Q: What does PBE give for Yb4Ir7Sb6 in Im-3m?
A: The formation enthalpy is -0.6 eV per atom.

Task: estimate the r²SCAN result for intermetallic AgCuTi in P3m1, trigonal.
Answer: formation enthalpy 0.1 eV per atom

Q: What does PET-OMat-S (machine-learned potential) give for delafossite LaCuO2 in R-3m?
A: The mean phonon thermal conductivity κph at a temperature of 300 K is 12.44 W/(m K), the lattice contribution to the thermal conductivity normal to the c axis at room temperature is 11.38 W/(m K), the lattice thermal conductivity κL along c at room temperature is 14.55 W/(m K) and the average κL at room temperature (isotopically pure) is 12.48 W/(m K).

Q: What does PBEsol with the coupling to phonons give for intermetallic Zr₆OsBi₂ in P-62m, hexagonal?
A: The Sommerfeld coefficient is 41.36 mJ/(mol K²).

Q: What does r²SCAN give for Ni₂AlSi₃ (nickel aluminum silicide) in P-4m2, tetragonal?
A: The mean atomic volume is 13 Å3/atom.

Task: estimate the r²SCAN+rVV10 result for Tl₂SrSnTe₄ (thallium strontium tin telluride) in I-42m, tetragonal.
Answer: net spin moment 0.0 μB per atom

Task: estimate the r²SCAN result for PtTlAs (platinum thallium arsenide) in P2₁3, cubic.
Answer: net spin moment 0.0 μB per atom

Q: What does r²SCAN, from the optical spectrum give for PtAlSi (platinum aluminum silicide) in Pnma, orthorhombic?
A: The plasma frequency of the Drude term is 6.26 eV.